Formula & Space group & Method & Result \\
\hline
cubic Li1 Pd1 Sn1 Y1 & #216 & r²SCAN & cell volume V (16 atoms) 302.8 Å³ \\
Ni4B3 & Pnma & rev-vdW-DF2 & unit cell volume (28 atoms) 233.8 Å³ \\
monoclinic Al1 Ga5 N6 & #8 & GFN1-xTB (tight binding) & unit-cell volume (24 atoms) 308.4 Å³ \\
orthorhombic In5 La1 Rh6 & #65 & PBEsol & unit cell volume 410.9 Å³; number of formula units Z 2; volume per atom 17.12 Å³ \\
tetragonal Ba1 Ge1 In1 Ir1 & #129 & r²SCAN & unit-cell volume 219.0 Å³; number of formula units Z 2; volume per atom 27.37 Å³ \\
tetragonal Pd1 Pt1 & #141 & EAM (force field) & volume of the conventional unit cell (Z = 4) 117.8 Å³; volume per atom 14.72 Å³ \\
cubic silver(I) iodide & #225 & r²SCAN & volume of the unit cell (Z = 4) 230.1 Å³ \\
monoclinic As1 Bi1 In4 P1 Sb1 & #6 & r²SCAN & unit cell volume (8 atoms) 253.8 Å³ \\
monoclinic Ag1 Bi3 O6 & #10 & r2SCAN-L & cell volume (Z = 1) 154.1 Å³ \\
rhombohedral Al1 Bi1 Cd2 O6 & #146 & SevenNet-0 (machine-learned potential) & volume of the conventional unit cell (hexagonal axes, Z = 3) 368.3 Å³; volume per atom 12.28 Å³ \\
trigonal Li5 N1 O1 & #156 & r²SCAN & volume of the conventional unit cell 60.20 Å³; number of atoms in the cell 7; volume per atom 8.600 Å³ \\
tetragonal Mo1 O6 Pa1 Tb1 & #102 & r²SCAN & unit cell volume 251.6 Å³; number of atoms in the cell 18; volume per atom 13.98 Å³ \\
BaCuMnS3 & P21/m & PBEsol & volume of the conventional unit cell (Z = 2) 238.3 Å³ \\
tetragonal Au1 Ni2 Zn1 & #119 & MACE-MPA-0 (machine-learned potential) & unit cell volume (Z = 2) 106.0 Å³; volume per atom 13.25 Å³ \\
tetragonal Ba1 Br4 Mg1 & #88 & r2SCAN+rVV10 & unit-cell volume (Z = 4) 796.8 Å³ \\
tetragonal Ta2 V1 & #123 & N12 & unit cell volume 97.11 Å³; number of atoms in the cell 6; volume per atom 16.18 Å³ \\